Computed values

Calculations on As2CdK4 (R-3m) with LDA yield a volume of the conventional unit cell (hexagonal axes) of 741.6 Å³ and a number of atoms in the cell of 21.
With vdW-DF-C09, we obtain for HfSe2Te2W (P-6m2) a volume of the conventional unit cell (Z = 1) of 140.8 Å³ and a volume per atom of 23.47 Å³.
Calculations on PbSn4Te5 (I4/mmm) with r2SCAN+rVV10 yield a volume of the conventional unit cell (20 atoms) of 649.0 Å³ and a volume per atom of 32.45 Å³.
Calculations on Hg2STe (R3m) with rev-vdW-DF2 yield a volume of the conventional unit cell (hexagonal axes) of 380.5 Å³, a number of atoms in the cell of 12 and a volume per atom of 31.71 Å³.
Calculations on Au3CoSn4 (P-3m1) with PBEsol yield a volume of the conventional unit cell (8 atoms) of 165.0 Å³.
With PET-OMat-S (machine-learned potential), we obtain for Ni2SrZr (P4/mmm) a volume of the conventional unit cell (Z = 1) of 79.74 Å³ and a volume per atom of 19.94 Å³.
With r2SCAN, we obtain for MgZn4STe4 (I-4) a volume of the conventional unit cell of 548.6 Å³ and a number of formula units Z of 2.
With r2SCAN, we obtain for Co4Ni4CuRu5 (Pm) (remark: doubtful) a volume of the conventional unit cell of 169.0 Å³ and a number of formula units Z of 1.
With OFR2, we obtain for CaGa3Ru2 (P6/mmm) a volume of the conventional unit cell of 102.7 Å³ and a number of atoms in the cell of 6.
Calculations on F12NiRh2 (P-1) with r2SCAN+U+rVV10 yield a volume of the conventional unit cell (Z = 1) of 181.2 Å³.
Calculations on Ir2Si3 (P-3m1) with r2SCAN yield a volume of the conventional unit cell of 72.50 Å³ and a number of formula units Z of 1.
Calculations on CaFeBiHfO6 (R3) with PBEsol (remark: not the ground state) yield a volume of the conventional unit cell (hexagonal axes, Z = 3) of 395.2 Å³.
With r2SCAN, we obtain for Mo2V (C2/m) a volume of the conventional unit cell (Z = 4) of 177.4 Å³ and a volume per atom of 14.78 Å³.
With PBEsol, we obtain for LaO6RbSi2 (P4/mmm) a volume of the conventional unit cell of 101.1 Å³, a number of atoms in the cell of 10 and a volume per atom of 10.11 Å³.
With r2SCAN, we obtain for Pb3Sn2Se2Te3 (C2/m) a volume of the conventional unit cell of 632.9 Å³ and a number of formula units Z of 2.
With PBEsol+D3(BJ), we obtain for AgF6GaSn (P3) (remark: doubtful: this method may have relaxed the cell to another structure than the given one) a volume of the conventional unit cell (9 atoms) of 111.8 Å³.
Calculations on Pb2SnTiO6 (Fm-3m) with PBE yield a volume of the conventional unit cell (Z = 4) of 528.3 Å³.
Calculations on In5La3Rh (P-62m) with r2SCAN yield a volume of the conventional unit cell of 241.3 Å³ and a number of atoms in the cell of 9.
With MACE-MPA-0 (machine-learned potential), we obtain for Fe2Mn (C2/m) a volume of the conventional unit cell of 63.96 Å³ and a number of atoms in the cell of 6.
With HSE06, we obtain for Mg2HgZnS4 (I-42m) a volume of the conventional unit cell of 362.6 Å³ and a number of formula units Z of 2.
With rev-vdW-DF2, we obtain for C2I4O2Pt2 (C2/c) a volume of the conventional unit cell (Z = 4) of 1147 Å³ and a volume per atom of 28.68 Å³.
With PBEsol, we obtain for Al7Mo (Pm-3) a volume of the conventional unit cell (Z = 1) of 126.4 Å³.
With PET-OMAD-S (machine-learned potential), we obtain for Be (P63/mmc) a volume of the conventional unit cell (2 atoms) of 15.64 Å³.
With MACE-MPA-0 (machine-learned potential), we obtain for La2O2Zr (I4/mmm) (remark: doubtful: it relaxed to a cell whose proportions differ from the given one's by over 8%) a volume of the conventional unit cell of 233.8 Å³ and a number of atoms in the cell of 10.
With HSE06, we obtain for NiTi2W (P4/mmm) a volume of the conventional unit cell of 58.71 Å³, a number of atoms in the cell of 4 and a volume per atom of 14.68 Å³.
With r2SCAN, we obtain for Rb4KF5 (I4/m) a volume of the conventional unit cell of 433.5 Å³ and a number of formula units Z of 2.
Calculations on Ca(OH)2·H2O (P21/m) with r2SCAN+rVV10 yield a volume of the conventional unit cell (16 atoms) of 149.4 Å³.
With MACE-MPA-0 (machine-learned potential), we obtain for Ca5O6Zn (Amm2) a volume of the conventional unit cell (24 atoms) of 382.1 Å³.
Calculations on Tb5Pd2Bi (I4/mcm) with r2SCAN yield a volume of the conventional unit cell of 838.7 Å³, a number of formula units Z of 4 and a volume per atom of 26.21 Å³.
With PBE, we obtain for C2GePb3 (P3m1) a volume of the conventional unit cell (6 atoms) of 140.5 Å³.
Calculations on Mg3Rh (C2/m) with r2SCAN yield a volume of the conventional unit cell (Z = 6) of 435.8 Å³.
Calculations on Ge2Hf2NiPt (P-4m2) with PBEsol yield a volume of the conventional unit cell (Z = 1) of 105.6 Å³.